DFT results

formula  symmetry  functional  remark  result
Pb2BiNbO6  Amm2  DFT-PBEsol  -  unit cell volume 336.6 Å³; number of atoms in the cell 20; volume per atom 16.83 Å³
orthorhombic As3 Mg2 P1  No. 36  PET-MAD-S 1.6 (machine-learned potential)  -  unit cell volume 581.5 Å³; number of formula units Z 4
Sn5Si9  R3m  PET-OMAD-S (machine-learned potential)  -  unit cell volume (hexagonal axes) 1042 Å³; number of atoms in the cell 42; volume per atom 24.80 Å³
monoclinic V2CdCl6 (vanadium cadmium chloride)  No. 12  rVV10  not the ground state  unit cell volume 413.3 Å³; number of formula units Z 2; volume per atom 22.96 Å³